formula	space group	method	result
Nb2CoSi2	C2/m	MACE-MPA-0 (machine-learned potential)	volume of the unit cell (Z = 4) 284.1 Å³
TaGe	F-43m	HSE	volume of the unit cell (Z = 4) 196.6 Å³; volume per atom 24.57 Å³
In5AlP5As	P3m1	PET-OMAD-S (machine-learned potential)	volume of the unit cell (12 atoms) 299.7 Å³; volume per atom 24.98 Å³
Ba2TiTaO6	Fm-3m	rMS-RPBEl	volume of the unit cell (40 atoms) 542.9 Å³; volume per atom 13.57 Å³
ZrFe2Cu	R3m	r²SCAN	volume of the unit cell (hexagonal axes, Z = 9) 508.7 Å³; volume per atom 14.13 Å³
rock-salt ScSb	Fm-3m	DFT-LDA	volume of the unit cell (Z = 4) 189.9 Å³
La2NiSiO6	P-1	SevenNet-l3i5 (machine-learned potential)	volume of the unit cell (10 atoms) 113.9 Å³; volume per atom 11.39 Å³
Nb4C3	Pm-3m	r²SCAN	volume of the unit cell 87.99 Å³; number of atoms in the cell 7